DFT results

With r²SCAN, we obtain for the (110) surface of ScHf4Rh5 [P4/mmm] (9.2 Å film) a computed bandgap energy of 0.0 eV.

With HSE06, we obtain for HgCd2Se2S [Cmc21] a computed bandgap energy of 1.2 eV.

With LDA, we obtain for TiNb5N3 [Cm] a computed bandgap energy of 0.0 eV.

With HSE06, we obtain for Cs2Cu2HgCl6 [C2/m] a computed bandgap energy of 1.3 eV.